Crystal; Space group; Method; Result
2H-molybdenum ditelluride; -; r2SCAN+rVV10+SOC; "conventional cell volume 154.1 Å³; number of atoms in the cell 6"
Ni4MgIn5Sn2; P-42m; SOGGA; conventional cell volume (Z = 1) 227.1 Å³
La4Sc intermetallic; R-3m; r²SCAN; conventional cell volume (hexagonal axes, Z = 3) 529.7 Å³
beta-BiFeO3; Pnma; r2SCAN+U; "conventional cell volume (20 atoms) 240.4 Å³; volume per atom 12.02 Å³"
TaMnP (tantalum manganese phosphide); P-62m; r²SCAN; conventional cell volume (Z = 3) 119.7 Å³
CsReO4 (cesium perrhenate); I4_1/a; PBE0; conventional cell volume (24 atoms) 535.7 Å³
Ba2NiB6O12; R-3; PBEsol; conventional cell volume (hexagonal axes, Z = 3) 702.8 Å³
HfPt2Se6 (hafnium platinum selenide); C2/m; r2SCAN+rVV10; conventional cell volume (Z = 2) 414.5 Å³
FeGaS3 (iron gallium sulfide); P6_3mc; r²SCAN; "conventional cell volume 649.5 Å³; number of formula units Z 6"
MnGe (manganese monogermanide); P6_3/mmc; r²SCAN; "conventional cell volume 65.12 Å³; number of atoms in the cell 4; volume per atom 16.28 Å³"
Bi2Al3P3S3; Pmm2; r²SCAN; conventional cell volume (11 atoms) 284.1 Å³
HgTe; Pnma; LDA; conventional cell volume (Z = 4) 245.6 Å³
Li3HfZr2Se6 (lithium hafnium zirconium selenide); P-31m; PET-OMAD-S (machine-learned potential); conventional cell volume (Z = 1) 231.3 Å³
RhAgPtNiAl4; Pmmm; HSE06; "conventional cell volume 110.6 Å³; number of atoms in the cell 8"
Fe12SiB5; Immm; r²SCAN; "conventional cell volume (Z = 2) 347.8 Å³; volume per atom 9.660 Å³"
Ba4CuO5 (barium copper oxide); I4/m; MACE-MPA-0 (machine-learned potential); conventional cell volume (20 atoms) 387.0 Å³
Bi2Sb2S3TeSe2; Pm; PBE+D3(BJ); "conventional cell volume 534.3 Å³; number of formula units Z 2; volume per atom 26.72 Å³"
Al3BN4; P-6m2; r²SCAN; "conventional cell volume 71.85 Å³; number of atoms in the cell 8; volume per atom 8.981 Å³"
Y3BC3; P4/mmm; r²SCAN; conventional cell volume (7 atoms) 106.8 Å³
Hf5ZrAl2C2 (hafnium zirconium aluminum carbide); Amm2; PBEsol; "conventional cell volume 341.8 Å³; number of formula units Z 2"
Hf3S5Se; Cm; PBE+D3(BJ); "conventional cell volume 397.0 Å³; number of formula units Z 2"
LiScS2 (lithium scandium sulfide); R-3m; r2SCAN+rVV10; "conventional cell volume (hexagonal axes) 212.3 Å³; number of atoms in the cell 12"
AsPS3; C2/m; PBE+D3(BJ); "conventional cell volume 389.0 Å³; number of formula units Z 4"
CuAl2 (copper dialuminide); Cmmm; r²SCAN; "conventional cell volume 170.8 Å³; number of formula units Z 4"